Computed values

| Formula | Symmetry | Theory | Result |
|---|---|---|---|
| TiVB2 | Amm2 | r²SCAN | dip position in the reflection spectrum 530 nm; reflectance at the dip minimum 46 % |
| Rb4NaMn3Br12 | Im-3m | r2SCAN+U+rVV10 | computed bandgap 0.00 eV |